Calculated properties

PET-MAD, harmonic, on a structure that the potential relaxed and DFT didn't predicts that NiIn2O5 (C2/m, #12) has a ratio of the lowest phonon gap's upper edge to its lower (1 if there is no gap) by a learned potential of 1, a zero-point energy by a learned potential of 70.3 meV per atom and a vibrational entropy at 298 K by a learned potential of 140.8 J/(mol K). r²SCAN gives Nb3Cr3C (Fd-3m, #227) an energy above hull of 139 meV/atom, a cohesive energy of 5.45 eV/atom, a states at Fermi level of 0.19 per eV per atom, an unenhanced Sommerfeld coefficient of 3.08 mJ/(mol K²) and a density of 7.81 g/cm³. r²SCAN predicts that Ni3Sn4:Zn,Bi (3 Zn_Ni per 9 Ni sites, 2 Bi_Sn per 12 Sn sites) (remark: it fails the test of stability) has a volume change on forming from the elements of -9.32 %, a heat of formation of -0.0863 eV/atom and an energy above competing phases of 0.0904 eV/atom. r²SCAN predicts that ScSe (P-6m2, #187) has a lowest optical phonon at the zone centre (negative if imaginary) of 222.7 cm⁻¹, a mean linear thermal expansion coefficient at 300 K of 12.95 10⁻⁶/K, a thermal expansion coefficient across the c axis at 300 K of 13.90 10⁻⁶/K, a thermal expansion coefficient along the c axis at 300 K of 11.06 10⁻⁶/K, a mean Grüneisen parameter at 300 K of 1.704 and a heat capacity at constant pressure at 300 K of 49.72 J/(mol K). r²SCAN gives CaAg3 (R-3m, #166) an energy above hull of 15 meV/atom, a cohesive energy of 2.89 eV/atom, a states at Fermi level of 0.33 per eV per atom, an unenhanced Sommerfeld coefficient of 3.08 mJ/(mol K²) and a density of 7.09 g/cm³. r²SCAN predicts that YNiIn2 (Cmcm) has a specific heat at 300 K of 0.264 J/(g K) and an electrons part of heat capacity of 1.2 J/(mol K). PBEsol+DMFT predicts that Cr4Zn2CN (P-3m1) has an electronic heat capacity coefficient γ of 23.232 mJ/(mol K²). PET-OMAD-S (machine-learned potential) gives Sc3GaAl2N6 (P-3m1, #164) a lowest optical phonon at the zone centre (negative if imaginary) of 95.42 cm⁻¹, a mean linear thermal expansion coefficient at 300 K of 7.811 10⁻⁶/K, a mean Grüneisen parameter at 300 K of 1.675, a heat capacity at constant pressure at 300 K of 226.2 J/(mol K) and an entropy at 298.15 K of 195.6 J/(mol K). a learned potential, harmonic, at constant volume, on a structure that the potential relaxed and DFT didn't gives AlN (F-43m, #216) a harmonic heat capacity at 298 K by a learned potential of 29.4 J/(mol K). In experiments on AlN (P63mc), the heat capacity is 30.6 J/(mol K) (ceramic). PBEsol+DMFT gives Y5Nb2O12 (C2/m, #12) (-1% biaxial strain in the (001) plane) an electronic heat capacity coefficient γ of 3.89 mJ/(mol K²). r²SCAN predicts that CoAl2 (Fddd) has an energy above hull of 95 meV/atom, a cohesive energy of 4.31 eV/atom, a states at Fermi level of 0.50 per eV per atom, an unenhanced Sommerfeld coefficient of 3.57 mJ/(mol K²) and a density of 4.62 g/cm³. r²SCAN predicts that Nb5Ga2Sb (I4/mcm) has an energy above hull of 0.0 meV/atom, a cohesive energy of 5.48 eV/atom, a states at Fermi level of 0.21 per eV per atom, an unenhanced Sommerfeld coefficient of 4.00 mJ/(mol K²), a density of 8.53 g/cm³ and a formation energy with spin-orbit coupling of -0.434 eV/atom. PBEsol+DMFT gives HfTiC (Pmn21, #31) an electronic heat capacity coefficient γ of 4.854 mJ/(mol K²). r²SCAN gives Pd3Cu (P63/mmc, #194) an energy above hull of 20 meV/atom, a cohesive energy of 4.09 eV/atom, a states at Fermi level of 1.09 per eV per atom, an unenhanced Sommerfeld coefficient of 10.24 mJ/(mol K²) and a density of 11.23 g/cm³. r²SCAN gives Sr2AuGe (P21/m, #11) an energy above hull of 58 meV/atom, a cohesive energy of 3.44 eV/atom, a states at Fermi level of 0.54 per eV per atom, an unenhanced Sommerfeld coefficient of 5.12 mJ/(mol K²), a density of 6.26 g/cm³ and a formation energy with spin-orbit coupling of -0.719 eV/atom. r²SCAN gives In2Ga (I4/mcm) a cohesive energy of 2.50 eV/atom, a states at Fermi level of 0.39 per eV per atom, an unenhanced Sommerfeld coefficient of 2.76 mJ/(mol K²) and a density of 6.96 g/cm³. r²SCAN predicts that Pd5AgGe (P4/mmm) has an energy above hull of 27 meV/atom, a cohesive energy of 4.15 eV/atom, a states at Fermi level of 0.36 per eV per atom, an unenhanced Sommerfeld coefficient of 5.88 mJ/(mol K²) and a density of 10.65 g/cm³. PBEsol+DMFT predicts that D019 Fe3Ge (P63/mmc) (-1.2% uniaxial strain along [0001]) has an electronic heat capacity coefficient γ of 97.80 mJ/(mol K²). PBEsol+DMFT at 600 K with a fixed double counting gives VCoIr (P21/m, #11) (double counting: fixed, bands: pbesol, kelvin: 600) a magnetic ions' share of the states at the poorer edge of the gap by DMFT, taken as 0 if there is no gap or a wide band sets it of 0.00 % and an electronic heat capacity coefficient by DMFT of 15.12 mJ/(mol K²). r²SCAN predicts that RhPdGe (F-43m) has an energy above hull of 23 meV/atom, a cohesive energy of 4.96 eV/atom, a states at Fermi level of 0.42 per eV per atom, an unenhanced Sommerfeld coefficient of 2.94 mJ/(mol K²) and a density of 9.88 g/cm³. r²SCAN gives La3Rh2Cu2Si4 (Immm, #71) an energy above hull of 76 meV/atom, a cohesive energy of 5.27 eV/atom, a states at Fermi level of 0.62 per eV per atom, an unenhanced Sommerfeld coefficient of 15.9 mJ/(mol K²) and a density of 6.64 g/cm³. r²SCAN gives Ti3VSe6 (R-3) an energy above hull of 1 meV/atom, a cohesive energy of 4.69 eV/atom, a states at Fermi level of 0.47 per eV per atom, an unenhanced Sommerfeld coefficient of 11.1 mJ/(mol K²) and a density of 5.39 g/cm³. a learned potential, harmonic, at constant volume, without any electrons' part, on a structure that the potential relaxed and DFT didn't predicts that Sr7Mg5Cd12As16 (Cm, #8) (element: Mg) has a harmonic heat capacity at 298 K by a learned potential of 956 J/(mol K). r²SCAN gives Zr2PdAu (Pmc21, #26) an energy above hull of 21 meV/atom, a cohesive energy of 5.34 eV/atom, a states at Fermi level of 0.91 per eV per atom, an unenhanced Sommerfeld coefficient of 8.60 mJ/(mol K²), a density of 10.25 g/cm³ and a formation energy with spin-orbit coupling of -0.648 eV/atom. r²SCAN gives Fe3Co8Ga5 (R-3m, #166) an energy above hull of 7 meV/atom, a cohesive energy of 4.35 eV/atom, a states at Fermi level of 0.31 per eV per atom, an unenhanced Sommerfeld coefficient of 11.8 mJ/(mol K²) and a density of 8.90 g/cm³. r²SCAN predicts that ZnH2C4O4 (C2/c, #15) has a vibrational entropy (50 K) of 18 J/(mol K), a vibrational entropy (100 K) of 53 J/(mol K), a vibrational entropy (200 K) of 113 J/(mol K), a vibrational entropy (298 K) of 162 J/(mol K), a vibrational entropy (600 K) of 279 J/(mol K) and a vibrational entropy (1000 K) of 390 J/(mol K). r²SCAN predicts that Pd9Al2Bi (P4/mmm) has an energy above hull of 26 meV/atom, a cohesive energy of 4.35 eV/atom, a states at Fermi level of 0.62 per eV per atom, an unenhanced Sommerfeld coefficient of 17.5 mJ/(mol K²), a density of 10.97 g/cm³ and a formation energy with spin-orbit coupling of -0.470 eV/atom. r²SCAN+U predicts that Ni3VO4(AsO4) (C2/m, #12) has an isochoric heat capacity (50 K) of 22 J/(mol K), an isochoric heat capacity (100 K) of 87 J/(mol K), an isochoric heat capacity (200 K) of 185 J/(mol K), an isochoric heat capacity (298 K) of 237 J/(mol K), an isochoric heat capacity (600 K) of 295 J/(mol K) and an isochoric heat capacity (1000 K) of 313 J/(mol K). r²SCAN+rVV10 gives amorphous germanium-antimony-selenium (17 at.% Ge, 35 at.% Sb and 48 at.% Se) (remark: a learned potential made the glass) a vibrational entropy at 300 K of 5.24 k_B per atom and a zero-point energy of 23.3 meV/atom. r²SCAN gives CaBe2P2 (P-3m1, #164) a vibrational entropy (50 K) of 2.5 J/(mol K), a vibrational entropy (100 K) of 16.5 J/(mol K), a vibrational entropy (200 K) of 57.5 J/(mol K), a vibrational entropy (298 K) of 94.0 J/(mol K), a vibrational entropy (600 K) of 171.5 J/(mol K) and a vibrational entropy (1000 K) of 233.0 J/(mol K). r²SCAN predicts that Sr3YTi2O9 (P-3m1) has an energy above hull of 104 meV/atom, a cohesive energy of 6.22 eV/atom, a states at Fermi level of 0.30 per eV per atom, an unenhanced Sommerfeld coefficient of 10.5 mJ/(mol K²) and a density of 4.86 g/cm³. r²SCAN predicts that La2Mo2C3 (C2/m, #12) has an energy above hull of 22 meV/atom, a cohesive energy of 6.26 eV/atom, a states at Fermi level of 0.32 per eV per atom, an unenhanced Sommerfeld coefficient of 5.32 mJ/(mol K²) and a density of 7.26 g/cm³.